Within EAM (force field), Zr2Ag (space group I4/mmm, No. 139) (remark: doubtful: it relaxed to a cell whose proportions differ from the given one's by over 8%) is found to have a unit-cell volume of 128.4 Å³, a number of atoms in the cell of 6 and a volume per atom of 21.40 Å³.

Ge3Se (space group Cmcm, No. 63) was studied in r²SCAN, where its unit-cell volume equals 329.7 Å³, its number of atoms in the cell equals 16 and its volume per atom equals 20.61 Å³.

AuBr3 (space group R-3m, No. 166) was studied in GGA-PBEsol, where its unit-cell volume (hexagonal axes, Z = 3) equals 352.8 Å³.

Within r2SCAN+rVV10, Cs3K2AuSb2 (space group R-3m, No. 166) is found to have a unit cell volume (hexagonal axes) of 960.5 Å³ and a number of atoms in the cell of 24.

rock-salt CsCl (space group Fm-3m, No. 225) was studied in PET-OMat-S (machine-learned potential), where its volume of the conventional unit cell (Z = 4) equals 355.1 Å³.

ZnInGaSe4 (space group I-4) was studied in HSE, where its cell volume equals 362.8 Å³ and its number of atoms in the cell equals 14.

Sr2AuSb (space group Amm2) was studied in AM05, where its cell volume V equals 249.4 Å³ and its number of formula units Z equals 2.

Within r2SCAN+rVV10, AgGa2S3I (space group Cm, No. 8) is found to have a volume of the unit cell (Z = 2) of 338.5 Å³.

Within LDA, SiSn (space group R3m, No. 160) is found to have a cell volume (hexagonal axes, 42 atoms) of 1086 Å³ and a volume per atom of 25.86 Å³.

Within MS2, MgSc2N (space group R-3m, No. 166) is found to have a unit cell volume (hexagonal axes, 12 atoms) of 212.6 Å³.

Within rVV10, half-Heusler ZrCoSb (space group F-43m) is found to have a unit cell volume (12 atoms) of 232.2 Å³ and a volume per atom of 19.35 Å³.

Within r2SCAN+SOC, TiNb2WP4 (space group Pmm2, No. 25) is found to have a cell volume V of 122.9 Å³ and a number of formula units Z of 1.

MnTiO4 (space group I4_1/a, No. 88) was studied in r2SCAN+U, where its volume of the conventional unit cell equals 473.8 Å³ and its number of atoms in the cell equals 48.

TlPbBiF6 (space group Imm2, No. 44) was studied in r²SCAN, where its unit-cell volume (Z = 2) equals 315.9 Å³ and its volume per atom equals 17.55 Å³.

Within rev-vdW-DF2, NiPSe3 (space group R-3, No. 148) (remark: not the ground state) is found to have a volume of the conventional unit cell (hexagonal axes) of 617.9 Å³, a number of formula units Z of 6 and a volume per atom of 20.60 Å³.

Within HSE, MnCd2Bi3S6 (space group C2/m) (remark: not the ground state) is found to have a cell volume V of 590.9 Å³ and a number of formula units Z of 2.

Within r²SCAN, Ag4Al3 (space group R3m, No. 160) is found to have a unit cell volume (hexagonal axes, Z = 3) of 348.6 Å³ and a volume per atom of 16.60 Å³.

Within r²SCAN, CaPbSn2O6 (space group P4/mmm, No. 123) is found to have a unit cell volume of 132.4 Å³ and a number of atoms in the cell of 10.

Within SG4, Sn3Ge4C3 (space group Cm, No. 8) is found to have a volume of the unit cell (Z = 2) of 349.9 Å³ and a volume per atom of 17.50 Å³.

Within PBE+D3, 3C-SiC is found to have a unit-cell volume (8 atoms) of 83.78 Å³ and a volume per atom of 10.47 Å³.

SrSnO3 (space group R-3, No. 148) was studied in PET-MAD-S 1.6 (machine-learned potential), where its unit cell volume (hexagonal axes) equals 441.3 Å³, its number of atoms in the cell equals 30 and its volume per atom equals 14.71 Å³.

Within HSE, La2Ag6AlGa3 (space group P-6m2, No. 187) is found to have a unit cell volume of 247.3 Å³, a number of formula units Z of 1 and a volume per atom of 20.60 Å³.

Within PET-OMat-S (machine-learned potential), L10 AuCu is found to have a unit cell volume (2 atoms) of 29.77 Å³.

Within r²SCAN, Sc2Mn5AlB2 (space group P4/mbm, No. 127) is found to have a unit cell volume of 259.6 Å³ and a number of atoms in the cell of 20.

Fe3Ni2 (space group R-3m, No. 166) was studied in EAM (force field), where its volume of the unit cell (hexagonal axes) equals 174.1 Å³ and its number of atoms in the cell equals 15.

Hf4PtCo (space group P4/mmm, No. 123) was studied in MACE-MPA-0 (machine-learned potential), where its unit cell volume (6 atoms) equals 112.0 Å³ and its volume per atom equals 18.67 Å³.

CsNbO3 (space group P2_1/c, No. 14) was studied in r²SCAN, where its volume of the unit cell (40 atoms) equals 759.6 Å³.

Within r²SCAN, CsCaInBr6 (space group P312) is found to have a conventional cell volume of 370.9 Å³ and a number of formula units Z of 1.

Rb2Os2O9 (space group C2/m, No. 12) was studied in r²SCAN, where its unit cell volume equals 456.6 Å³ and its number of formula units Z equals 2.

Zr2InMg (space group P4/mmm, No. 123) was studied in PET-OMAD-S (machine-learned potential), where its unit cell volume (Z = 1) equals 85.72 Å³.

Within r²SCAN, Fe3TiO8 (space group Immm) is found to have a cell volume of 240.7 Å³ and a number of atoms in the cell of 24.

Within r²SCAN, Tl3SeF (space group P21/m) is found to have a conventional cell volume (10 atoms) of 286.4 Å³.